Calculated properties

At the TPSS level, rutile OsO$_{2}$ shows a D(E) averaged from about 0.2 eV below to about 0.2 eV above E$_{F}$ of 0.456 states/eV per atom. According to PBEsol, TiNbSi (P3m1, #156) has a D(E) averaged from about 0.2 eV below to about 0.2 eV above E$_{F}$ of 0.739 states/eV per atom, an average v$_{F}$ of 3.782 10⁵ m/s, an elastic stiffness coefficient c$_{11}$ of 157.9 GPa, an elastic stiffness coefficient c$_{12}$ of 94.42 GPa, an elastic stiffness coefficient c$_{13}$ of 131.3 GPa and an elastic stiffness coefficient c$_{33}$ of 209.6 GPa. At the PBE level, AlB2-type ScB2 (P6/mmm) (-1.6% biaxial strain in the (10-10) plane) shows a D(E) averaged from about 0.2 eV below to about 0.2 eV above E$_{F}$ of 0.302 states/eV per atom, an average v$_{F}$ of 6.027 10⁵ m/s, a total energy per atom referenced to zero strain of 8.012 meV/atom and a mean in-plane stress σ$_{∥}$ (positive = tensile) of -8.339 GPa. At the PBEsol level, VNbCO (P3m1, #156) shows a D(E) averaged from about 0.2 eV below to about 0.2 eV above E$_{F}$ of 0.470 states/eV per atom, an average v$_{F}$ of 3.061 10⁵ m/s, a Voigt–Reuss–Hill shear modulus of 131.5 GPa, a Hill Young's modulus E$_{H}$ of 339.1 GPa, an elastic stiffness coefficient c$_{11}$ of 496.9 GPa and an elastic stiffness coefficient c$_{12}$ of 149.0 GPa. At the WC level, hexagonal ReB$_{2}$ (P6$_{3}$/mmc, #194) (-1% strain applied along the [0001] axis) shows a D(E) averaged from about 0.2 eV below to about 0.2 eV above E$_{F}$ of 0.204 states/eV per atom. According to WC, rhombohedral Sb (biaxially strained by -1% in the (10$\bar{1}$0) plane) (remark: doubtful) has a D(E) averaged from about 0.2 eV below to about 0.2 eV above E$_{F}$ of 0.090 states/eV per atom. According to PBE, rock-salt HfC (Fm$\bar{3}$m, #225) (+4.5% shear, axes [001] and [110]) has a D(E) averaged from about 0.2 eV below to about 0.2 eV above E$_{F}$ of 0.141 states/eV per atom, a total energy per atom referenced to zero strain of 13.88 meV/atom and a shearing stress of 7.936 GPa. According to LDA, gamma-TiCu (P4/nmm, #129) (at p = 6 GPa) has a D(E) averaged from about 0.2 eV below to about 0.2 eV above E$_{F}$ of 0.578 states/eV per atom and an average v$_{F}$ of 3.981 10⁵ m/s. According to LDA+SOC, Ta$_{3}$TiC$_{4}$ (P4/mmm, #123) has a D(E) averaged from about 0.2 eV below to about 0.2 eV above E$_{F}$ of 0.331 states/eV per atom. At the PBEsol level, Nb$_{2}$AlC (P6$_{3}$/mmc, #194) (in the unit cell of V$_{2}$AlC) shows a D(E) averaged from about 0.2 eV below to about 0.2 eV above E$_{F}$ of 0.275 states/eV per atom. According to revPBE, a (110)-oriented AgPb surface (Pm$\bar{3}$m, #221) (7.8 Å thick film) has a D(E) averaged from about 0.2 eV below to about 0.2 eV above E$_{F}$ of 0.488 states/eV per atom. According to PBEsol, NaAg$_{2}$ (Fd$\bar{3}$m, #227) (biaxially strained by +1.5% in the (001) plane) has a D(E) averaged from about 0.2 eV below to about 0.2 eV above E$_{F}$ of 0.275 states/eV per atom, a polarization-averaged intraband plasma energy of 6.037 eV, a free-carrier plasma energy in the ab plane of 6.044 eV, an intraband plasma energy for polarisation parallel to the c axis of 6.021 eV, a direction-averaged resistivity scaling figure of merit (ρ$_{0λ}$) of 13.62 10⁻¹⁶ Ω m² and a product of resistivity and electron mean free path in the ab plane of 13.49 10⁻¹⁶ Ω m². According to PBE, hexagonal close-packed Re (biaxially strained by -2.4% in the (0001) plane) has a D(E) averaged from about 0.2 eV below to about 0.2 eV above E$_{F}$ of 0.750 states/eV per atom, an average v$_{F}$ of 5.695 10⁵ m/s, a total energy per atom referenced to zero strain of 43.00 meV/atom and a mean in-plane stress σ$_{∥}$ (positive = tensile) of -20.28 GPa. At the LDA (VWN) level, a sheet of Ti$_{2}$Te$_{2}$P (2L, θ = 180°, Te atop P) shows a D(E) averaged from about 0.2 eV below to about 0.2 eV above E$_{F}$ of 0.477 states/eV per atom. At the PBEsol level, zinc-blende Sn$_{0.5}$Ge$_{0.5}$ shows a D(E) averaged from about 0.2 eV below to about 0.2 eV above E$_{F}$ of 0.046 states/eV per atom, a Voigt–Reuss–Hill shear modulus of 30.53 GPa, a Hill Young's modulus E$_{H}$ of 76.84 GPa, an elastic stiffness coefficient c$_{11}$ of 82.41 GPa, an elastic stiffness coefficient c$_{12}$ of 38.34 GPa and an elastic stiffness coefficient c$_{44}$ of 37.98 GPa. According to WC, TiP-type ZrAs (+2% (0001) biaxial strain, out-of-plane dimension fixed) has a D(E) averaged from about 0.2 eV below to about 0.2 eV above E$_{F}$ of 0.337 states/eV per atom, a total energy per atom referenced to zero strain of 12.96 meV/atom and a mean in-plane stress σ$_{∥}$ (positive = tensile) of 5.030 GPa. At the MS2 level, LaSn$_{2}$ (Cmmm, #65) shows a D(E) averaged from about 0.2 eV below to about 0.2 eV above E$_{F}$ of 0.496 states/eV per atom. According to rev-vdW-DF2, Hf2CN (R-3m) has a D(E) averaged from about 0.2 eV below to about 0.2 eV above E$_{F}$ of 0.223 states/eV per atom and an average v$_{F}$ of 9.183 10⁵ m/s. At the PBE+D3(BJ) level, a sheet of BeSiCS (2L, θ = 180°, S atop S) shows a D(E) averaged from about 0.2 eV below to about 0.2 eV above E$_{F}$ of 0.084 states/eV per atom and a bilayer binding energy of 0.384 J/m². At the r²SCAN level, RhRu (P3m1) (on the lattice of RhCu) shows a D(E) averaged from about 0.2 eV below to about 0.2 eV above E$_{F}$ of 0.930 states/eV per atom, an average v$_{F}$ of 5.230 10⁵ m/s, a polarization-averaged intraband plasma energy of 8.239 eV, a free-carrier plasma energy in the ab plane of 8.902 eV, an intraband plasma energy for polarisation parallel to the c axis of 6.723 eV and a direction-averaged resistivity scaling figure of merit (ρ$_{0λ}$) of 4.791 10⁻¹⁶ Ω m². At the r²SCAN level, L12 Ni$_{3}$Ge (Pm$\bar{3}$m, #221) (in the unit cell of Ni$_{3}$Si) (remark: doubtful) shows a D(E) averaged from about 0.2 eV below to about 0.2 eV above E$_{F}$ of 0.456 states/eV per atom. According to PBEsol, TaTi$_{2}$C$_{3}$ (P$\bar{3}$m1, #164) has a D(E) averaged from about 0.2 eV below to about 0.2 eV above E$_{F}$ of 0.256 states/eV per atom, a polarization-averaged intraband plasma energy of 5.232 eV, a free-carrier plasma energy in the ab plane of 5.141 eV, an intraband plasma energy for polarisation parallel to the c axis of 5.412 eV, a direction-averaged resistivity scaling figure of merit (ρ$_{0λ}$) of 12.08 10⁻¹⁶ Ω m² and a product of resistivity and electron mean free path in the ab plane of 12.54 10⁻¹⁶ Ω m². At the WC level, TaMo$_{2}$N$_{3}$ (P$\bar{6}$2m, #189) shows a D(E) averaged from about 0.2 eV below to about 0.2 eV above E$_{F}$ of 0.534 states/eV per atom. At the PBE level, AlB2-type NbB$_{2}$ shows a D(E) averaged from about 0.2 eV below to about 0.2 eV above E$_{F}$ of 0.341 states/eV per atom and an average v$_{F}$ of 8.164 10⁵ m/s.